We ran r²SCAN with spin–orbit coupling on holes in orthorhombic Ag2Te (disilver telluride) (space group P212121) (remark: The undoped crystal's own electrons and holes change the coefficient by 10 μV/K or more up to 10²⁰ per cm³ at 300 K, up to 10²⁰ at 600 K and up to 10²⁰ at 900 K, and the second set's often at heavier doping and lower temperature too. Those values, of which some even have their sign reversed, hang on the overlap, and on giving electrons and holes the same relaxation time. r2SCAN can close a real gap. HSE06 gives these bands no gap) and found that its thermopower at 600 K for a doping level of 1e+18 cm⁻³ is -5 μV/K, its thermopower at 600 K for a doping level of 1e+19 cm⁻³ is 5 μV/K, its thermopower at 600 K for a doping level of 1e+20 cm⁻³ is 61 μV/K and its thermopower at 600 K for a doping level of 1e+21 cm⁻³ is 67 μV/K.